DFT results

cubic vanadium ruthenium arsenide (VRuAs) (F4̄3m, no. 216) by DFT-r2SCAN => shear modulus 62.6 GPa, Young's modulus 170 GPa, Poisson ratio 0.36, density 7.93 g/cm³, hydrostatic bulk modulus 198 GPa, universal anisotropy index 0.15
cubic Hf₃SiO₈ (P4̄3m, no. 215) by DFT-r2SCAN => shear modulus 99 GPa, Young's modulus 263 GPa
monoclinic WPd₄Pt intermetallic (P2/m, no. 10) by DFT-r2SCAN => shear modulus 81.6 GPa, Young's modulus 218 GPa, Poisson ratio 0.34, density 14.8 g/cm³, hydrostatic bulk modulus 223 GPa, universal anisotropy index 1.0
SmYbSe3 (Cmcm) by r2SCAN+rVV10 => shear modulus 26.0 GPa, Young's modulus 69.1 GPa, Poisson ratio 0.33, density 7.25 g/cm³, hydrostatic bulk modulus 66.7 GPa, universal anisotropy index 0.60
La5Mg (R32) by DFT-r2SCAN => shear modulus 13.0 GPa, Young's modulus 33.1 GPa, Poisson ratio 0.27, density 5.71 g/cm³, hydrostatic bulk modulus 24.2 GPa, universal anisotropy index 0.01
hexagonal chromium niobium sulfide (CrNb₄S₈) (P6₃/mmc, no. 194) by DFT-r2SCAN => shear modulus 66 GPa, Young's modulus 157 GPa
tetragonal zirconium indium nitride (Zr₃InN) (P4/mbm, no. 127) by DFT-r2SCAN => shear modulus 53.4 GPa, Young's modulus 143 GPa, Poisson ratio 0.34, density 7.28 g/cm³, hydrostatic bulk modulus 144 GPa, universal anisotropy index 0.68
monoclinic PdNi₃Ti₂HfAs₄ (Pm, no. 6) by DFT-r2SCAN => shear modulus 65.7 GPa, Young's modulus 172 GPa, Poisson ratio 0.30, density 8.32 g/cm³, hydrostatic bulk modulus 146 GPa, universal anisotropy index 0.11
Sc3Ni8Rh (R3m) by DFT-r2SCAN => shear modulus 79.8 GPa, Young's modulus 206 GPa, Poisson ratio 0.29, density 7.55 g/cm³, hydrostatic bulk modulus 167 GPa, universal anisotropy index 0.12
Ca6Mg5Al2Si11O36 (P1) by DFT-r2SCAN => shear modulus 76.3 GPa, Young's modulus 189 GPa, Poisson ratio 0.24, density 3.30 g/cm³, hydrostatic bulk modulus 118 GPa, universal anisotropy index 0.31
Cs2NaC6N9 (P63/m) by DFT-r2SCAN => shear modulus 6.4 GPa, Young's modulus 16.9 GPa, Poisson ratio 0.33, density 2.58 g/cm³, hydrostatic bulk modulus 15.2 GPa, universal anisotropy index 1.8
Ca3HfZr2N6 (C2/m) by DFT-r2SCAN => shear modulus 136 GPa, Young's modulus 325 GPa, Poisson ratio 0.19, density 5.93 g/cm³, hydrostatic bulk modulus 177 GPa, universal anisotropy index 0.07
ErLuIn (P63/mmc) by DFT-r2SCAN => shear modulus 36 GPa, Young's modulus 90 GPa
orthorhombic zirconium tantalum boride (ZrTa₂B₄) (Immm, no. 71) by DFT-r2SCAN => shear modulus 230 GPa, Young's modulus 540 GPa, Poisson ratio 0.18, density 10.9 g/cm³, hydrostatic bulk modulus 278 GPa, universal anisotropy index 0.13
orthorhombic VPbO₃Cl (Pnma, no. 62) by r2SCAN+rVV10 => shear modulus 22.1 GPa, Young's modulus 57.7 GPa, Poisson ratio 0.31, density 6.08 g/cm³, hydrostatic bulk modulus 47.4 GPa, universal anisotropy index 5.5
cubic Nb₃Rh intermetallic (Pm3̄n, no. 223) by DFT-r2SCAN => shear modulus 94.4 GPa, Young's modulus 247 GPa, Poisson ratio 0.31, density 9.29 g/cm³, hydrostatic bulk modulus 213 GPa, universal anisotropy index 0.62